[r2SCAN+rVV10] o'-phosphorus pentoxide (Pnma): density = 2.98 g/cm^3, signed distance to the hull of all other phases (positive above) = -256 meV per atom, cohesion energy = 5.21 eV atom⁻¹; vs experiment: density 2.72 g/cm³ (layer form); P4O10 (phase not stated): cohesive energy 6734.3 kJ/mol, or 4.9855 eV per atom (enthalpy of atomisation at 298.15 K)
[r2SCAN] CaCu2Zn (P63/mmc): interband ε2 at 0.5 eV = 70, interband ε2 at 0.75 eV = 22, interband ε2 at 1 eV = 21, interband ε2 at 1.25 eV = 8.2, interband ε2 at 1.5 eV = 4.6, interband ε2 at 2 eV = 2.7
[r2SCAN+rVV10] 1L-BiTeBr/1L-In2Se3-down (remark: unreliable, as it has next to no gap): interlayer binding energy = 10.31 meV/Å², interlayer separation = 3.469 Å
[r2SCAN+rVV10] HfZrON glass (25.6 at.% Hf, 12 at.% Zr, 36.8 at.% O and 25.6 at.% N) (remark: a learned potential made the glass): density = 8.390 g/cm^3, Young's modulus E = 150.032 GPa, average cation coordination number = 5.881, bond length (mean) = 2.131 Å, energy of formation = -2.840 eV atom⁻¹